First-principles data

| formula | space group | theory | result |
|---|---|---|---|
| Fe$_3$PdO | Pm-3m | MS-PBEl | conventional cell volume 58.56 Å³; number of atoms in the cell 5; volume per atom 11.71 Å³ |
| TbAlS$_3$ | R3m | r2SCAN+rVV10 | unit cell volume (hexagonal axes, 15 atoms) 348.4 Å³ |